monoclinic SrSnP2O8 (C2/c), O-site Cl (ClO), site 8f at 0.05 0.28 0.1 / r²SCAN with HSE06 band edges / ZPL position for hole capture by a center of charge -1 4.08 eV / reorganisation energy λ for hole capture by a centre of charge -1 1.68 eV / average phonon energy for hole capture in charge state -1 61 meV / lower-bound Huang-Rhys factor for capture of a hole by the defect with charge -1 27.6 / classical barrier height Eb for nonradiative h⁺ capture at q = -1 0.85 eV / photoluminescence peak energy for radiative recombination of a valence-band hole with the defect in charge state -1 2.40 eV
tetragonal ZnCdMg2S4 (I-42m), Zn-site Li (LiZn) / r²SCAN with HSE06 band edges / zero-phonon line for electron capture in charge state 0 2.64 eV / reorganization energy for electron capture by the q = 0 defect 0.75 eV / average vibrational quantum for electron capture by a centre of charge 0 29 meV / lower limit of the Huang-Rhys parameter for electron capture at q = 0 26.4 / classical activation energy for non-radiative electron capture by a centre of charge 0 1.18 eV / photoluminescence peak energy for radiative recombination of a conduction-band electron with the defect in charge state 0 1.88 eV
w-BN, missing B atom (VB) / r²SCAN with HSE06 band edges / zero-phonon line for electron capture in charge state -2 2.82 eV / reorganization energy for electron capture by the q = -2 defect 0.52 eV / average vibrational quantum for electron capture by a centre of charge -2 139 meV / lower limit of the Huang-Rhys parameter for electron capture at q = -2 3.7 / classical activation energy for non-radiative electron capture by a centre of charge -2 2.57 eV / photoluminescence peak energy for radiative recombination of a conduction-band electron with the defect in charge state -2 2.31 eV
perovskite SnCaO3, O interstitial (O_{i}) / r²SCAN with HSE06 band edges / zero-phonon line for electron capture in charge state +1 3.00 eV / reorganization energy for electron capture by the q = +1 defect 0.94 eV / average vibrational quantum for electron capture by a centre of charge +1 65 meV / lower limit of the Huang-Rhys parameter for electron capture at q = +1 14.6 / photoluminescence peak energy for radiative recombination of a conduction-band electron with the defect in charge state +1 2.05 eV
BeZnSi2As4 (I-4), Si vacancy, site 2b at 0 0 0.5 / r²SCAN with HSE06 band edges (remark: further charges may be stable) / ZPL position for hole capture by a center of charge -2 0.96 eV / reorganisation energy λ for hole capture by a centre of charge -2 0.15 eV / average phonon energy for hole capture in charge state -2 34 meV / lower-bound Huang-Rhys factor for capture of a hole by the defect with charge -2 4.4 / classical barrier height Eb for nonradiative h⁺ capture at q = -2 1.09 eV / photoluminescence peak energy for radiative recombination of a valence-band hole with the defect in charge state -2 0.81 eV
monoclinic CuYTeS (P21/c), missing S atom (VS) / r²SCAN with HSE06 band edges (remark: further charges may be stable) / ZPL position for hole capture by a center of charge +1 0.61 eV / reorganisation energy λ for hole capture by a centre of charge +1 0.38 eV / average phonon energy for hole capture in charge state +1 14 meV / lower-bound Huang-Rhys factor for capture of a hole by the defect with charge +1 27.1 / classical barrier height Eb for nonradiative h⁺ capture at q = +1 0.03 eV